r2SCAN+rVV10 gives monoclinic ZrPt2S5Se (space group Cm, #8) a unit cell volume (18 atoms) of 388.0 Å³ and a volume per atom of 21.56 Å³.
r2SCAN meta-GGA gives orthorhombic Cu3VO4 (copper(I) vanadate) (space group Pmn21, #31) a cell volume V (16 atoms) of 177.6 Å³.